Simulation summary

r²SCAN gives AlPO4-31 in R-3 a calculated lowest direct bandgap of 6.52 eV.

HSE gives LiCu3S2 in Ibam a calculated lowest direct bandgap of 2.15 eV and a calculated SOC-corrected band gap of 2.14 eV.

G0W0 from r²SCAN gives monoclinic KAsSe2 in Cc (based on the r²SCAN-rVV10 crystal structure) a calculated lowest direct bandgap of 2.97 eV.

HSE gives rhombohedral SnSrF6 in R-3m a calculated lowest direct bandgap of 7.27 eV, a calculated SOC-corrected band gap of 7.28 eV and a calculated smallest direct gap including spin–orbit coupling (SOC) of 7.28 eV.

HSE gives Rb2NaCdCl5 in Cmc21 a calculated lowest direct bandgap of 4.92 eV and a calculated SOC-corrected band gap of 4.91 eV.

HSE predicts that Nd2Br3 in C2/m (remark: 4f levels left out) has a calculated lowest direct bandgap of 1.09 eV.

HSE gives MnCrVO4 in Imma a calculated lowest direct bandgap of 2.90 eV.

HSE predicts that monoclinic PdAg2F4 in P2_1/c has a calculated lowest direct bandgap of 3.01 eV and a calculated SOC-corrected band gap of 2.85 eV.

HSE predicts that rhombohedral TaHPo2 in R3m has a calculated lowest direct bandgap of 1.89 eV, a calculated SOC-corrected band gap of 0.94 eV and a calculated smallest direct gap including spin–orbit coupling (SOC) of 1.39 eV.

HSE predicts that rhombohedral trimanganese tellurate in R-3 has a calculated lowest direct bandgap of 2.51 eV.

HSE predicts that trirutile-type nickel tantalate has a calculated lowest direct bandgap of 4.52 eV.

HSE gives Sr8AuP5 in I-4 a calculated lowest direct bandgap of 1.77 eV, a calculated SOC-corrected band gap of 1.43 eV and a calculated smallest direct gap including spin–orbit coupling (SOC) of 1.58 eV.